Task: estimate the Boltzmann equation in the hybrid HSE06 result for Ga4GeSb2Te in I-42m.
Answer: κ_C/(κ_P + κ_C) at 300 K (phonon BTE, HSE06) 0.70 %, anisotropy factor κ_lat(max)/κ_lat(min) at T = 300 K from the BTE with the HSE06 hybrid functional 1.12, phonon thermal conductivity κ_ph in the direction where it is lowest, from the Boltzmann equation with HSE06 at 300 K 12.01 W/mK, average fractional linewidth Γ/ω at T = 300 K from the HSE06 phonon BTE 0.73 % and average lattice thermal conductivity at 300 K (HSE06) 12.99 W/mK

Task: estimate the Boltzmann equation in the hybrid HSE06 result for Aurivillius-phase strontium bismuth tantalum oxide in Cmc2_1.
Answer: κ_C/(κ_P + κ_C) at 300 K (phonon BTE, HSE06) 39.83 %, anisotropy factor κ_lat(max)/κ_lat(min) at T = 300 K from the BTE with the HSE06 hybrid functional 2.34, phonon thermal conductivity κ_ph in the direction where it is lowest, from the Boltzmann equation with HSE06 at 300 K 0.95 W/mK, average fractional linewidth Γ/ω at T = 300 K from the HSE06 phonon BTE 4.53 % and average lattice thermal conductivity at 300 K (HSE06) 1.8 W/mK